Computed values

SevenNet-l3i5 (machine-learned potential) gives intermetallic RuCo5Cu2 [Immm, No. 71] a Voigt–Reuss–Hill shear modulus of 77.21 GPa, a VRH Young's modulus of 208.3 GPa, a maximum zone-centre phonon frequency ω_max of the modelled cell of 293.1 cm^-1, a Poisson's ratio (Voigt–Reuss–Hill average) of 0.349, a vL (polycrystal) of 5.915 km/s and a polycrystalline transverse sound velocity of 2.847 km/s.